Simulation summary

When BaAu7Ge2 (Cmmm) is calculated with r2SCAN meta-GGA, the unscreened free-electron (Drude) plasma energy is 4.08 eV, the smallest principal Drude plasma energy ħω_p is 3.83 eV, the −ε′/ε″ (633 nm) is 0.31, the absorptance averaged over the solar spectrum in the opaque limit is 44 %, the visible light transmittance of a 10 nm film is 38 % and the width of the hyperbolic region is 0.00 eV.
When Y₂NbIr₄Si₃ (P4̄m2) is calculated with r2SCAN meta-GGA, the unscreened free-electron (Drude) plasma energy is 2.47 eV, the smallest principal Drude plasma energy ħω_p is 1.72 eV, the lowest plasmon energy is 18.88 eV, the absorptance averaged over the solar spectrum in the opaque limit is 52 %, the visible light transmittance of a 10 nm film is 29 % and the width of the hyperbolic region is 0.00 eV.
When BaMg3Zn2 (C2/m) is calculated with r2SCAN meta-GGA, the unscreened free-electron (Drude) plasma energy is 4.12 eV, the smallest principal Drude plasma energy ħω_p is 2.73 eV, the lowest plasmon energy is 9.89 eV, the −ε′/ε″ (633 nm) is 0.65, the absorptance averaged over the solar spectrum in the opaque limit is 29 % and the visible light transmittance of a 10 nm film is 28 %.
When La₂FeN₂ (I4/mmm) is calculated with r2SCAN meta-GGA, the unscreened free-electron (Drude) plasma energy is 2.93 eV, the smallest principal Drude plasma energy ħω_p is 2.59 eV, the lowest plasmon energy is 12.28 eV, the absorptance averaged over the solar spectrum in the opaque limit is 64 %, the visible light transmittance of a 10 nm film is 53 % and the width of the hyperbolic region is 0.00 eV.
When V₃Mo₃Ge₂ (R32) is calculated with r2SCAN meta-GGA, the unscreened free-electron (Drude) plasma energy is 3.02 eV, the lowest plasmon energy is 22.00 eV, the absorptance averaged over the solar spectrum in the opaque limit is 38 %, the visible light transmittance of a 10 nm film is 12 %, the width of the hyperbolic region is 0.00 eV and the avg. Im ε_inter for λ from 800 to 2500 nm is 51.
We ran r2SCAN meta-GGA on Sr₃Au₂Ga₄ (C2/m) and found that its unscreened free-electron (Drude) plasma energy is 3.94 eV, its smallest principal Drude plasma energy ħω_p is 3.15 eV, its lowest plasmon energy is 11.50 eV, its −ε′/ε″ (633 nm) is 0.81, its absorptance averaged over the solar spectrum in the opaque limit is 37 % and its visible light transmittance of a 10 nm film is 40 %.
We ran r2SCAN meta-GGA on MgTa2Ru5B2 (P4/mbm) and found that its unscreened free-electron (Drude) plasma energy is 3.58 eV, its smallest principal Drude plasma energy ħω_p is 2.60 eV, its absorptance averaged over the solar spectrum in the opaque limit is 47 %, its visible light transmittance of a 10 nm film is 16 %, its width of the hyperbolic region is 0.00 eV and its avg. Im ε_inter for λ from 800 to 2500 nm is 25.
When Sc₃TiRu₄ (P4/mmm) is calculated with r2SCAN meta-GGA, the unscreened free-electron (Drude) plasma energy is 6.35 eV, the smallest principal Drude plasma energy ħω_p is 5.89 eV, the lowest plasmon energy is 11.16 eV, the absorptance averaged over the solar spectrum in the opaque limit is 42 %, the visible light transmittance of a 10 nm film is 24 % and the width of the hyperbolic region is 0.00 eV.